Simulation summary

As2CoLaNi in Cmme, Si substituting for As (4-fold site), site fraction 1/12 by r2SCAN-L (remark: doubtful: it includes the strain energy of another functional's geometry) -> substitutional energy 0.3 eV
Mg3CoBr8 in R-3m by r2SCAN+U+rVV10 -> ΔEf -1.4 eV atom⁻¹